{"formula": "Rb2PbCoO4", "sg": "I-4", "xc": "r2SCAN+U", "4p orbital population per Rb atom (occupied states)": 6.0, "occupied Rb 4p band center relative to the valence band maximum [eV]": -10.43, "6s orbital population per Pb atom (occupied states)": 1.0, "occupied Pb 6s band center relative to the valence band maximum [eV]": -7.52, "6p orbital population per Pb atom (occupied states)": 1.0, "occupied Pb 6p band center relative to the valence band maximum [eV]": -3.62}
{"formula": "La2Fe4AsPN2", "sg": "Amm2", "case": "spin polarisation off", "xc": "DFT (PBEsol)", "cell parameter a [Å]": 6.764, "length of lattice vector b [Å]": 3.782, "cell parameter along the c axis [Å]": 10.56, "ρ [g/cc]": 7.807, "average nearest-neighbor distance ⟨dNN⟩ [Å]": 2.050}
{"formula": "YScCS", "sg": "R3m", "xc": "r2SCAN+SOC", "remark": "doubtful: the gap is so narrow that the bands may be crossed or inverted", "calculated minimum vertical band gap [eV]": 0.539}
{"formula": "6H-RbMgCl3", "sg": "P6_3/mmc", "xc": "r2SCAN+rVV10 shifted to the HSE06 gap", "n(E ⊥ c) at 589 nm": 1.69, "nc(589 nm)": 1.70}
{"formula": "CaAs2O6", "sg": "P-31m", "case": "F_O", "xc": "hybrid DFT (HSE06)", "remark": "further charges may be stable", "charge-state transition level (-/+) referenced to the VBM [eV]": 4.54, "charge-state transition level (-/+) under the CBM [eV]": 1.17}
{"formula": "a-HfO2 covered by Ba3Tl", "xc": "r2SCAN with HSE06 band edges", "remark": "a learned potential made the glass; doubtful", "hole barrier height [eV]": 4.572}
{"formula": "K2SiS3", "sg": "C2/m", "xc": "PET-MAD-S 1.6 (machine-learned potential)", "enthalpy of formation [eV atom⁻¹]": -1.3}
{"formula": "InGaSb2Se2", "sg": "Pm", "xc": "rVV10", "highest Gamma-point phonon wavenumber of the calculated cell [cm⁻¹]": 228.8, "mixing energy relative to InSbSe and GaSbSe in the Pm structure [meV/atom]": 7.755}